DFT results

Task: estimate the r²SCAN+rVV10 result for glassy 45.5SnO2-19.8Ga2O3-34.7ZnO (mol%) (remark: a learned potential made the glass).
Answer: density 6.003 g/cm³, Young's modulus 116.563 GPa, mean coordination of the cations 5.068, mean bond length 2.000 Å and formation energy -1.792 eV/atom

Task: estimate the HSE06 hybrid DFT result for Te2SO7 [Pmn21].
Answer: computed band gap 4.45 eV

Task: estimate the r2SCAN meta-GGA result for a neutral Ge vacancy in MnGe [P213] (Ge-rich).
Answer: formation energy 0.74 eV

Q: What does HSE06 hybrid DFT give for MnF5 [Pnma]?
A: The electronic permittivity is 2.79, the refractive index is 1.67, the birefringence is 0.121, the reflectance below the gap is 0.063 and the electronic polarisability is 6.92 Å³ per formula unit.

Q: What does r2SCAN meta-GGA give for Ba2Pd2Ga3 [C2/m]?
A: The colour CIELAB (L*) is 77, the colour CIELAB (a*) is -3, the colour CIELAB (b*) is 4 and the colour CIELAB (C*) is 5.

Task: estimate the r²SCAN+rVV10 result for SnSb3Te6 [Cm].
Answer: layer spacing in the crystal 10.38 Å and shortest contact between layers 3.84 Å

Task: estimate the r2SCAN meta-GGA result for KMo2P3O14 [P2_1].
Answer: mean Bader basin volume (K) 21.4 Å³, mean Bader basin volume (Mo) 9.1 Å³, mean Bader basin volume (P) 2.8 Å³ and mean Bader basin volume (O) 16.9 Å³

Q: What does r²SCAN+rVV10 give for SrPdPtBi2 [P2_1/m]?
A: The resistivity times mean free path along worst axis is 45.7 ×10⁻¹⁶ Ω m².

Task: estimate the GAM result for a thin (010)-oriented layer of MgCdZnTe3 (~9 Å thick, indexed on the ordered crystal's axes, outermost Te replaced by S).
Answer: electron affinity 3.96 eV

Q: What does r²SCAN+rVV10 give for C4H8BrNO2 [P2_12_12_1]?
A: The electron mass (along b) is 2.2 m_e, the electron mass (along a) is 10 m_e and the electron mass (along c) is 15 m_e.

Task: estimate the r2SCAN meta-GGA result for ordered TaZrGe0.5Si0.5 [P4mm].
Answer: density of states within about 0.2 eV of the Fermi level 0.617 states/eV per atom

Q: What does PET-OMat-S (machine-learned potential) give for Fe3B [Pnma] (biaxially strained by +2% in the (010) plane)?
A: The energy relative to the unstrained cell is 7.359 meV/atom and the mean in-plane stress, positive in tension is 5.879 GPa.

Q: What does r2SCAN meta-GGA give for InTa3N6 [C2/m]?
A: The formation energy is -0.98 eV/atom.

Task: estimate the r2SCAN meta-GGA result for CrSbS [P2_13].
Answer: isochoric specific heat at 298 K 0.334 J/(g K)

Q: What does r2SCAN meta-GGA give for Hf3Ru3GeSi2 [P-62m]?
A: The permittivity at 633 nm (ε1) is 12 and the permittivity at 633 nm (ε2) is 21.

Q: What does r2SCAN meta-GGA give for the (001) surface of TmNi3Zn9 [C2/m] (no spin)?
A: The work function is 4.11 eV.